DFT results

At the r²SCAN level, Sr4LaZn5 (P4/mmm) shows a plasma frequency of 3.98 eV, an rms Fermi velocity ⟨v_F²⟩^(1/2) of 5.15 ×10⁵ m/s, an interconnect figure of merit ρλ of 17.1 ×10⁻¹⁶ Ω m², a ħω_p,min of 3.24 eV, a ħω_p (max) of 4.30 eV and a best-axis ρλ of 14.7 ×10⁻¹⁶ Ω m².

According to r²SCAN, In2ZnPd9 (No. 123) has a plasma frequency of 5.00 eV, an rms Fermi velocity ⟨v_F²⟩^(1/2) of 4.21 ×10⁵ m/s, an interconnect figure of merit ρλ of 10.2 ×10⁻¹⁶ Ω m², a ħω_p,min of 4.88 eV, a ħω_p (max) of 5.07 eV and a best-axis ρλ of 10.0 ×10⁻¹⁶ Ω m².

At the r²SCAN level, CuY4Se2S (No. 10) shows a plasma frequency of 2.82 eV, an rms Fermi velocity ⟨v_F²⟩^(1/2) of 3.31 ×10⁵ m/s, an interconnect figure of merit ρλ of 23.3 ×10⁻¹⁶ Ω m², a ħω_p,min of 2.50 eV, a ħω_p (max) of 3.04 eV and a best-axis ρλ of 19.8 ×10⁻¹⁶ Ω m².

At the r²SCAN level, Fe3Zr2Hf (No. 123) shows a plasma frequency of 3.61 eV, an rms Fermi velocity ⟨v_F²⟩^(1/2) of 4.55 ×10⁵ m/s, an interconnect figure of merit ρλ of 18.4 ×10⁻¹⁶ Ω m², a ħω_p,min of 2.81 eV, a ħω_p (max) of 3.95 eV and a best-axis ρλ of 15.4 ×10⁻¹⁶ Ω m².

According to r²SCAN, Ag5Ga4Sn (C2/m) has a plasma frequency of 6.27 eV, an rms Fermi velocity ⟨v_F²⟩^(1/2) of 9.70 ×10⁵ m/s, an interconnect figure of merit ρλ of 12.8 ×10⁻¹⁶ Ω m², a ħω_p,min of 5.30 eV, a ħω_p (max) of 6.87 eV and a best-axis ρλ of 10.8 ×10⁻¹⁶ Ω m².

According to r²SCAN, Sn3AuBa2 (No. 69) has a plasma frequency of 1.58 eV, an rms Fermi velocity ⟨v_F²⟩^(1/2) of 3.86 ×10⁵ m/s, an interconnect figure of merit ρλ of 83.5 ×10⁻¹⁶ Ω m², a ħω_p,min of 1.04 eV, a ħω_p (max) of 1.95 eV and a best-axis ρλ of 60.4 ×10⁻¹⁶ Ω m².

According to r²SCAN, Ni5MgSc4 (No. 123) has a plasma frequency of 5.25 eV, an rms Fermi velocity ⟨v_F²⟩^(1/2) of 5.38 ×10⁵ m/s, an interconnect figure of merit ρλ of 9.96 ×10⁻¹⁶ Ω m², a ħω_p,min of 4.79 eV, a ħω_p (max) of 5.46 eV and a best-axis ρλ of 9.13 ×10⁻¹⁶ Ω m².

According to r2SCAN+rVV10, Sr8Sb5Te (No. 82) has a plasma frequency of 1.44 eV, an rms Fermi velocity ⟨v_F²⟩^(1/2) of 2.30 ×10⁵ m/s, an interconnect figure of merit ρλ of 59.6 ×10⁻¹⁶ Ω m², a ħω_p,min of 1.43 eV, a ħω_p (max) of 1.45 eV and a best-axis ρλ of 59.4 ×10⁻¹⁶ Ω m².

At the r²SCAN level, Cu2BaSb2 (No. 129) shows a plasma frequency of 4.51 eV, an rms Fermi velocity ⟨v_F²⟩^(1/2) of 7.79 ×10⁵ m/s, an interconnect figure of merit ρλ of 19.9 ×10⁻¹⁶ Ω m², a ħω_p,min of 2.29 eV, a ħω_p (max) of 5.29 eV and a best-axis ρλ of 14.9 ×10⁻¹⁶ Ω m².

According to r²SCAN, GaFe10B3 (No. 225) has a plasma frequency of 2.49 eV, an rms Fermi velocity ⟨v_F²⟩^(1/2) of 2.47 ×10⁵ m/s, an interconnect figure of merit ρλ of 22.5 ×10⁻¹⁶ Ω m² and a degree of transport spin polarisation of 45 %.

According to r²SCAN, Zr5O2 (No. 15) has a plasma frequency of 1.97 eV, an rms Fermi velocity ⟨v_F²⟩^(1/2) of 2.74 ×10⁵ m/s, an interconnect figure of merit ρλ of 36.9 ×10⁻¹⁶ Ω m², a ħω_p,min of 1.72 eV, a ħω_p (max) of 2.35 eV and a best-axis ρλ of 26.9 ×10⁻¹⁶ Ω m².

At the r²SCAN level, TbCoC2 (Amm2) shows a plasma frequency of 2.17 eV, an rms Fermi velocity ⟨v_F²⟩^(1/2) of 2.58 ×10⁵ m/s, an interconnect figure of merit ρλ of 28.8 ×10⁻¹⁶ Ω m², a ħω_p,min of 2.06 eV, a ħω_p (max) of 2.34 eV and a best-axis ρλ of 22.8 ×10⁻¹⁶ Ω m².

According to r²SCAN, YPd9Ag2 (P4/mmm) has a plasma frequency of 4.12 eV, an rms Fermi velocity ⟨v_F²⟩^(1/2) of 3.45 ×10⁵ m/s, an interconnect figure of merit ρλ of 13.2 ×10⁻¹⁶ Ω m², a ħω_p,min of 3.66 eV, a ħω_p (max) of 4.33 eV and a best-axis ρλ of 12.2 ×10⁻¹⁶ Ω m².

At the r²SCAN level, Al6Ga5La3 (No. 59) shows a plasma frequency of 2.78 eV, an rms Fermi velocity ⟨v_F²⟩^(1/2) of 4.58 ×10⁵ m/s, an interconnect figure of merit ρλ of 32.5 ×10⁻¹⁶ Ω m², a ħω_p,min of 1.99 eV, a ħω_p (max) of 3.11 eV and a best-axis ρλ of 26.0 ×10⁻¹⁶ Ω m².

According to r²SCAN, Mg2Ag2Al (C2/c) has a plasma frequency of 6.21 eV, an rms Fermi velocity ⟨v_F²⟩^(1/2) of 10.1 ×10⁵ m/s, an interconnect figure of merit ρλ of 13.6 ×10⁻¹⁶ Ω m², a ħω_p,min of 5.70 eV, a ħω_p (max) of 6.54 eV and a best-axis ρλ of 12.5 ×10⁻¹⁶ Ω m².

At the r²SCAN level, Pt5Sc6 (No. 71) shows a plasma frequency of 3.62 eV, an rms Fermi velocity ⟨v_F²⟩^(1/2) of 4.21 ×10⁵ m/s, an interconnect figure of merit ρλ of 17.7 ×10⁻¹⁶ Ω m², a ħω_p,min of 2.53 eV, a ħω_p (max) of 4.61 eV and a best-axis ρλ of 11.6 ×10⁻¹⁶ Ω m².

According to r²SCAN, RuNi2Y4 (No. 12) has a plasma frequency of 3.26 eV, an rms Fermi velocity ⟨v_F²⟩^(1/2) of 3.66 ×10⁵ m/s, an interconnect figure of merit ρλ of 17.9 ×10⁻¹⁶ Ω m², a ħω_p,min of 2.61 eV, a ħω_p (max) of 3.95 eV and a best-axis ρλ of 13.1 ×10⁻¹⁶ Ω m².

According to r²SCAN, Zn2Ir4Sr3 (No. 12) has a plasma frequency of 2.15 eV, an rms Fermi velocity ⟨v_F²⟩^(1/2) of 2.49 ×10⁵ m/s, an interconnect figure of merit ρλ of 29.4 ×10⁻¹⁶ Ω m², a ħω_p,min of 1.48 eV, a ħω_p (max) of 2.56 eV and a best-axis ρλ of 20.3 ×10⁻¹⁶ Ω m².

According to r²SCAN, GaNb3Si (No. 65) has a plasma frequency of 2.98 eV, an rms Fermi velocity ⟨v_F²⟩^(1/2) of 3.96 ×10⁵ m/s, an interconnect figure of merit ρλ of 23.5 ×10⁻¹⁶ Ω m², a ħω_p,min of 2.81 eV, a ħω_p (max) of 3.08 eV and a best-axis ρλ of 22.8 ×10⁻¹⁶ Ω m².

According to r²SCAN, SnSc3Li3Ge2 (No. 189) has a plasma frequency of 1.62 eV, an rms Fermi velocity ⟨v_F²⟩^(1/2) of 4.02 ×10⁵ m/s, an interconnect figure of merit ρλ of 78.3 ×10⁻¹⁶ Ω m², a ħω_p,min of 1.46 eV, a ħω_p (max) of 1.90 eV and a best-axis ρλ of 57.3 ×10⁻¹⁶ Ω m².

At the r²SCAN level, Hf6NiSb2 (P-62m) shows a plasma frequency of 3.33 eV, an rms Fermi velocity ⟨v_F²⟩^(1/2) of 3.98 ×10⁵ m/s, an interconnect figure of merit ρλ of 18.2 ×10⁻¹⁶ Ω m², a ħω_p,min of 1.37 eV, a ħω_p (max) of 5.44 eV and a best-axis ρλ of 6.96 ×10⁻¹⁶ Ω m².

According to r²SCAN, Fe2Y2B2CN (No. 99) has a plasma frequency of 2.45 eV, an rms Fermi velocity ⟨v_F²⟩^(1/2) of 3.25 ×10⁵ m/s, an interconnect figure of merit ρλ of 30.3 ×10⁻¹⁶ Ω m², a ħω_p,min of 1.08 eV, a ħω_p (max) of 2.90 eV and a best-axis ρλ of 22.0 ×10⁻¹⁶ Ω m².

According to r2SCAN+rVV10, BiSr4Te3 (No. 221) has a plasma frequency of 2.06 eV, an rms Fermi velocity ⟨v_F²⟩^(1/2) of 3.29 ×10⁵ m/s, an interconnect figure of merit ρλ of 40.1 ×10⁻¹⁶ Ω m² and a degree of transport spin polarisation of -8 %.

At the r²SCAN level, Ga3Rh4Mg (No. 166) shows a plasma frequency of 4.67 eV, an rms Fermi velocity ⟨v_F²⟩^(1/2) of 7.59 ×10⁵ m/s, an interconnect figure of merit ρλ of 20.7 ×10⁻¹⁶ Ω m², a ħω_p,min of 4.53 eV, a ħω_p (max) of 4.75 eV and a best-axis ρλ of 20.5 ×10⁻¹⁶ Ω m².

According to r²SCAN, GaRhNiLaAs (No. 129) has a plasma frequency of 4.21 eV, an rms Fermi velocity ⟨v_F²⟩^(1/2) of 3.89 ×10⁵ m/s, an interconnect figure of merit ρλ of 11.9 ×10⁻¹⁶ Ω m², a ħω_p,min of 3.35 eV, a ħω_p (max) of 4.58 eV and a best-axis ρλ of 10.7 ×10⁻¹⁶ Ω m².

According to r²SCAN, Pd3Cu2Ag (P4/mmm) has a plasma frequency of 6.45 eV, an rms Fermi velocity ⟨v_F²⟩^(1/2) of 6.97 ×10⁵ m/s, an interconnect figure of merit ρλ of 9.32 ×10⁻¹⁶ Ω m², a ħω_p,min of 5.81 eV, a ħω_p (max) of 6.74 eV and a best-axis ρλ of 8.02 ×10⁻¹⁶ Ω m².

According to r²SCAN, V4GeC2 (No. 63) has a plasma frequency of 2.74 eV, an rms Fermi velocity ⟨v_F²⟩^(1/2) of 2.33 ×10⁵ m/s, an interconnect figure of merit ρλ of 16.3 ×10⁻¹⁶ Ω m², a ħω_p,min of 2.48 eV, a ħω_p (max) of 3.07 eV and a best-axis ρλ of 12.7 ×10⁻¹⁶ Ω m².

At the r²SCAN level, CuIr5Ti4 (No. 123) shows a plasma frequency of 3.91 eV, an rms Fermi velocity ⟨v_F²⟩^(1/2) of 3.58 ×10⁵ m/s, an interconnect figure of merit ρλ of 12.2 ×10⁻¹⁶ Ω m², a ħω_p,min of 1.05 eV, a ħω_p (max) of 4.73 eV and a best-axis ρλ of 8.36 ×10⁻¹⁶ Ω m².

According to r²SCAN, Ir8Ca3B6 (No. 69) has a plasma frequency of 3.09 eV, an rms Fermi velocity ⟨v_F²⟩^(1/2) of 5.13 ×10⁵ m/s, an interconnect figure of merit ρλ of 27.4 ×10⁻¹⁶ Ω m², a ħω_p,min of 2.75 eV, a ħω_p (max) of 3.43 eV and a best-axis ρλ of 22.5 ×10⁻¹⁶ Ω m².

According to r2SCAN+rVV10, CuNiMnTe3 (P21/m) has a plasma frequency of 2.50 eV, an rms Fermi velocity ⟨v_F²⟩^(1/2) of 3.61 ×10⁵ m/s, an interconnect figure of merit ρλ of 31.1 ×10⁻¹⁶ Ω m², a ħω_p,min of 1.49 eV, a ħω_p (max) of 3.44 eV and a best-axis ρλ of 18.0 ×10⁻¹⁶ Ω m².

At the r²SCAN level, In4Ba (No. 12) shows a plasma frequency of 3.60 eV, an rms Fermi velocity ⟨v_F²⟩^(1/2) of 7.34 ×10⁵ m/s, an interconnect figure of merit ρλ of 29.7 ×10⁻¹⁶ Ω m², a ħω_p,min of 2.63 eV, a ħω_p (max) of 4.12 eV and a best-axis ρλ of 23.1 ×10⁻¹⁶ Ω m².

According to r²SCAN, GaCuPdCa (No. 160) has a plasma frequency of 6.42 eV, an rms Fermi velocity ⟨v_F²⟩^(1/2) of 8.30 ×10⁵ m/s, an interconnect figure of merit ρλ of 10.8 ×10⁻¹⁶ Ω m², a ħω_p,min of 3.86 eV, a ħω_p (max) of 7.37 eV and a best-axis ρλ of 8.48 ×10⁻¹⁶ Ω m².